Simulation summary

LaP3O9 [C2221, no. 20]; HSE; electronic permittivity: 2.57; refractive index: 1.60; birefringence: 0.051; reflectance below the gap: 0.054; electronic polarisability: 14.9 Å³ per formula unit; vs experiment: LaP3O9 (amorphous): refractive index = 1.6 (at 546.06 nm, melt-quenched glass)
Ni7W [Fm-3m, no. 225], under uniaxial strain of +2.4% in the [111] direction; GGA-PBEsol (remark: doubtful); net moment: 0.1 μB/atom